r²SCAN+rVV10 predicts that KNbH2Cl8 (space group P-1) has an electron effective mass of 5.90 m_e.
r²SCAN predicts that LiBaLuS3 (space group Cmcm) has an electron effective mass of 0.47 m_e.
mBJ predicts that Ti3Pt3Ge2Pb (space group I-4m2) (remark: doubtful) has an electron effective mass of 2.78 m_e.
r²SCAN gives SrPdS2 (space group Cmcm) an electron effective mass of 0.79 m_e.